Compound  Space group  Case  Functional  Remark  Result
Ba3CdTa2O9  P-3m1, no. 164  Ta on the Cd site  r2SCAN with HSE06 band edges  further charges may be stable  (+3/+2) triple donor level above the valence band 4.39 eV; (+3/+2) triple donor level below the conduction band 0.70 eV; (+2/0) transition level above the valence band 4.60 eV
La3Ni7Al2  R-3m, no. 166  -  r2SCAN  -  volume-normalized absorption cross section of a small nanosphere in water (400–700 nm) 15 μm²/μm³; volume-normalized absorption cross section of a small nanosphere in water (700–1350 nm) 4.1 μm²/μm³
Al2PbZrO6  R3, no. 146  R3 atomic arrangement with 23% mixed pairs  DD-r2SCANH  -  calculated band-gap energy 4.69 eV
Sn3GeS6  P21/m  119Sn Mössbauer spectrum  r2SCAN+rVV10  -  site-averaged isomer shift δ_IS (CaSnO3 or SnO2 reference) 1.98 mm/s
rock-salt CaSe  Fm-3m, no. 225  interstitial Ca, growth conditions most conducive to defect formation  r2SCAN+rVV10 with HSE06 band edges  further charges may be stable  defect formation energy at the valence band maximum (q = +2) -0.80 eV; defect formation energy at the valence band maximum (q = +1) 1.99 eV; defect formation energy at the valence band maximum (q = 0) 4.91 eV
Ta4Al5  I4/mmm, no. 139  -  r2SCAN  -  volume per atom 16.3 Å^3/atom
NiCoSnF6  P312, no. 149  -  r2SCAN+U  -  electron occupation of the 3d subshell per nickel atom 8.1; occupied Ni 3d band center relative to the valence band maximum -3.08 eV; electron occupation of the 3d subshell per cobalt atom 7.1; occupied Co 3d band center relative to the valence band maximum -2.69 eV; electron occupation of the 5s subshell per tin atom 1.9; occupied Sn 5s band center relative to the valence band maximum -3.37 eV
LaYCo10  Pmmm, no. 47  -  r2SCAN  -  average Bader charge of La 1.41 e; average Bader charge of Y 1.68 e; average Bader charge of Co -0.31 e
BaMnB2O5  P21/c  -  r2SCAN+U  -  zz component of the Ba electric-field-gradient tensor in its principal axis system 6.91 ×10²¹ V/m²; EFG asymmetry (Ba) 0.67; Ba quadrupolar coupling magnitude 39.4 MHz; highest NQR transition frequency for Ba 21.1 MHz; zz component of the Mn electric-field-gradient tensor in its principal axis system 4.89 ×10²¹ V/m²; EFG asymmetry (Mn) 0.26
ZnSc2SeS3  Cm, no. 8  lattice fixed to that of ZnGa2SeS3  HSE06  -  calculated lowest direct band-gap energy E_dir 2.775 eV
CdZnSe2  P3m1  Zn vacancy, in the growth that favours it most  r2SCAN+rVV10 with HSE06 band edges  -  defect formation energy at the valence band maximum (q = +2) 1.77 eV; defect formation energy at the valence band maximum (q = +1) 2.49 eV; defect formation energy at the valence band maximum (q = 0) 2.08 eV; defect formation energy at the valence band maximum (q = -1) 2.25 eV; defect formation energy at the valence band maximum (q = -2) 2.94 eV
AgSeO4  P21/c, no. 14  -  r2SCAN+rVV10  -  nearest-neighbour bond length d(Se–O) 1.63 Å; nearest-neighbour bond length d(Ag–O) 2.11 Å
c-BN(001) contacted by Ca5Ge3  -  -  r2SCAN  -  interface energy per unit area 2.69 J m⁻²
AgSi2SbAs2  Cmc21, no. 36  -  HSE06+D3  -  calculated lowest direct bandgap 1.08 eV; calculated density 5.23 g cm⁻³; E_compound − E_competing phases 165 meV/atom
BaMg2(PO4)2  R-3, no. 148  -  r2SCAN  -  average Bader charge of Ba 1.71 e; average Bader charge of Mg 1.77 e; average Bader charge of P 3.87 e; average Bader charge of O -1.62 e
NiRh5In6  P2/m, no. 10  -  r2SCAN  -  electron occupation of the 5p subshell per indium atom 2.0; centroid of the occupied In 5p PDOS (E_F = 0) -4.19 eV
B2 RhAl  Pm-3m, no. 221  -3% biaxial (110) strain at constant perpendicular cell length  PBEsol  -  wavenumber of the lowest-lying optical phonon at the Brillouin zone centre (negative if imaginary) 304.6 cm^-1
La2Zr2O7  C2/m, no. 12  conduction electrons  HSE06 + spin-orbit coupling  -  (S²σ/τ)_max at T = 300 K 3.0 ×10¹⁰ W/(m K² s); (S²σ/τ)_max at T = 600 K 8.1 ×10¹⁰ W/(m K² s); (S²σ/τ)_max at T = 900 K 14 ×10¹⁰ W/(m K² s)
UTe2I2  C2/m, no. 12  -  r2SCAN+rVV10  -  electron effective mass m* (in-plane) 11 m0; electron effective mass m_n* (density of states) 8.6 m0; CB effective density of states at 300 K 6.3e+20 cm⁻³; E(next same-spin CB) − E(lowest CB) 0.00 eV; effective mass of holes 8.1 m0; hole effective mass parallel to the layers 9.3 m0
Pt7InGe2  I4/mmm, no. 139  -  r2SCAN  -  ΔH_f -0.44 eV per atom
Co4NiCu  P3m1, no. 156  -  PBEsol  -  ΔH_f 0.05 eV per atom
CaCu2Ga  R-3m, no. 166  -  MACE-MPA-0 (machine-learned potential)  -  modulus of rigidity (Hill average) 26.46 GPa; isotropic Young's modulus in the Voigt–Reuss–Hill (VRH) scheme 66.99 GPa; elastic stiffness constant C11 133.1 GPa; elastic stiffness constant C12 50.90 GPa; elastic stiffness constant C13 10.93 GPa; elastic stiffness constant C33 62.81 GPa
SrAg2Si2  I4/mmm, no. 139  -  r2SCAN  -  orbital-resolved DOS at E_F for Sr 4d (eV⁻¹ per Sr atom) 0.26; orbital-resolved DOS at E_F for Ag 4d (eV⁻¹ per Ag atom) 0.069; orbital-resolved DOS at E_F for Si 3p (eV⁻¹ per Si atom) 0.39
Ba4BiCl5  Immm  -  PBEsol  -  Θ_D (elastic) 166.6 K